First-principles data

| Crystal | Symmetry | Theory | Result |
|---|---|---|---|
| Mg-Ir-In compound Mg6Ir5In | Cmmm | r²SCAN | interband ε2 (0.5 eV) 76; interband ε2 (0.75 eV) 58; interband ε2 (1 eV) 52; interband ε2 (1.25 eV) 34; interband ε2 (1.5 eV) 24; interband ε2 (2 eV) 19 |
| Nb-Pd-Au compound NbPd2Au | Pmmn | r²SCAN | interband ε2 (3 eV) 20; interband ε2 (5 eV) 8.5 |
| Ca-Ag-Al compound CaAg2Al2 | I4/mmm | r²SCAN | interband ε2 (0.5 eV) 52; interband ε2 (0.75 eV) 27; interband ε2 (1 eV) 23; interband ε2 (1.25 eV) 24; interband ε2 (1.5 eV) 13; interband ε2 (2 eV) 14 |
| Pt3Cu3In2 | Pmmm | r²SCAN | interband ε2 (3 eV) 11; interband ε2 (5 eV) 6.9 |
| Zr-Nb-Sn compound ZrNb6Sn6 | P6/mmm | r²SCAN | interband ε2 (3 eV) 16; interband ε2 (5 eV) 14 |
| Hf-Ni compound Hf2Ni | C2/m | r²SCAN | interband ε2 (0.5 eV) 54; interband ε2 (0.75 eV) 46; interband ε2 (1 eV) 39; interband ε2 (1.25 eV) 34; interband ε2 (1.5 eV) 31; interband ε2 (2 eV) 22 |
| Nb-V-Ru compound NbV2Ru3 | P4/mmm | r²SCAN | interband ε2 (3 eV) 34; interband ε2 (5 eV) 13 |
| Cu4Au2Ga | Cmmm | r²SCAN | interband ε2 (3 eV) 9.3; interband ε2 (5 eV) 5.3 |
| Mg-Rh-Au compound Mg3RhAu2 | P4/mmm | r²SCAN | interband ε2 (0.5 eV) 82; interband ε2 (0.75 eV) 74; interband ε2 (1 eV) 40; interband ε2 (1.25 eV) 26; interband ε2 (1.5 eV) 23; interband ε2 (2 eV) 11 |
| Ag-Au-Ga compound Ag2Au4Ga3 | Cmce | r²SCAN | interband ε2 (3 eV) 8.1; interband ε2 (5 eV) 4.3 |
| hafnium molybdenum antimonide (HfMoSb4) | Cm | r²SCAN | interband ε2 (0.5 eV) 27; interband ε2 (0.75 eV) 20; interband ε2 (1 eV) 18; interband ε2 (1.25 eV) 20; interband ε2 (1.5 eV) 22; interband ε2 (2 eV) 25 |
| niobium sulfide (Nb7S8) | P3m1 | r²SCAN | interband ε2 (3 eV) 13; interband ε2 (5 eV) 7.5 |
| Ba-Ir-In compound Ba3Ir4In4 | I-43m | r²SCAN | interband ε2 (3 eV) 9.9; interband ε2 (5 eV) 5.5 |
| Lu-Zn compound LuZn12 | I4/mmm | r²SCAN | interband ε2 (3 eV) 19; interband ε2 (5 eV) 4.3 |
| Mg-Rh-Au compound Mg4RhAu | C2/m | r²SCAN | interband ε2 (0.5 eV) 57; interband ε2 (0.75 eV) 44; interband ε2 (1 eV) 35; interband ε2 (1.25 eV) 23; interband ε2 (1.5 eV) 15; interband ε2 (2 eV) 14 |
| IrCu8 | I4/mmm | r²SCAN | interband ε2 (0.5 eV) 41; interband ε2 (0.75 eV) 41; interband ε2 (1 eV) 43; interband ε2 (1.25 eV) 36; interband ε2 (1.5 eV) 33; interband ε2 (2 eV) 19 |
| CaAu4Zn | Cmcm | r²SCAN | interband ε2 (0.5 eV) 84; interband ε2 (0.75 eV) 59; interband ε2 (1 eV) 46; interband ε2 (1.25 eV) 31; interband ε2 (1.5 eV) 22; interband ε2 (2 eV) 11 |
| La6SbAs2P3 | C2/m | r2SCAN+rVV10 | interband ε2 (0.5 eV) 9.3; interband ε2 (0.75 eV) 11; interband ε2 (1 eV) 9.9; interband ε2 (1.25 eV) 9.1; interband ε2 (1.5 eV) 8.7; interband ε2 (2 eV) 8.1 |
| strontium rhodium palladium antimonide (SrRhPdSb2) | P4/nmm | r²SCAN | interband ε2 (3 eV) 6.4; interband ε2 (5 eV) 7.2 |
| Cu-Au compound Cu5Au4 | P-1 | r²SCAN | interband ε2 (0.5 eV) 68; interband ε2 (0.75 eV) 20; interband ε2 (1 eV) 7.9; interband ε2 (1.25 eV) 4.0; interband ε2 (1.5 eV) 2.5; interband ε2 (2 eV) 8.1 |
| La2Pd3Ge | Fmmm | r²SCAN | interband ε2 (0.5 eV) 70; interband ε2 (0.75 eV) 47; interband ε2 (1 eV) 36; interband ε2 (1.25 eV) 26; interband ε2 (1.5 eV) 19; interband ε2 (2 eV) 14 |
| Sc-Pt-Ga compound Sc4Pt7Ga6 | Im-3m | r²SCAN | interband ε2 (0.5 eV) 36; interband ε2 (0.75 eV) 19; interband ε2 (1 eV) 20; interband ε2 (1.25 eV) 19; interband ε2 (1.5 eV) 34; interband ε2 (2 eV) 20 |
| Ir-Au-In compound Ir2AuIn4 | R-3m | r²SCAN | interband ε2 (0.5 eV) 71; interband ε2 (0.75 eV) 45; interband ε2 (1 eV) 34; interband ε2 (1.25 eV) 27; interband ε2 (1.5 eV) 21; interband ε2 (2 eV) 17 |
| Mg3Pd4Ga7 | C2/m | r²SCAN | interband ε2 (0.5 eV) 66; interband ε2 (0.75 eV) 41; interband ε2 (1 eV) 31; interband ε2 (1.25 eV) 27; interband ε2 (1.5 eV) 23; interband ε2 (2 eV) 21 |
| Ca-Mg-Cu compound Ca12MgCu6 | Im-3 | r²SCAN | interband ε2 (3 eV) 3.8; interband ε2 (5 eV) 2.7 |
| Mg-Ag-Au compound Mg2Ag3Au2 | C2/m | r²SCAN | interband ε2 (3 eV) 4.9; interband ε2 (5 eV) 3.7 |
| Y-Ni-In compound YNi8In3 | R3m | r²SCAN | interband ε2 (3 eV) 10; interband ε2 (5 eV) 7.8 |
| Pt6LaGe3Si | P-6m2 | r²SCAN | interband ε2 (3 eV) 13; interband ε2 (5 eV) 9.6 |
| Nb3Se4 | P63/m | r²SCAN | interband ε2 (3 eV) 9.1; interband ε2 (5 eV) 11 |
| lanthanum palladium tin arsenide (LaPd2SnAs) | P4/nmm | r²SCAN | interband ε2 (0.5 eV) 50; interband ε2 (0.75 eV) 42; interband ε2 (1 eV) 31; interband ε2 (1.25 eV) 25; interband ε2 (1.5 eV) 16; interband ε2 (2 eV) 14 |
| YMgCu2Ge2 | P-3m1 | r²SCAN | interband ε2 (3 eV) 15; interband ε2 (5 eV) 9.4 |
| Sc-Zn-Ga compound Sc2Zn3Ga3 | Pmmm | r²SCAN | interband ε2 (3 eV) 14; interband ε2 (5 eV) 11 |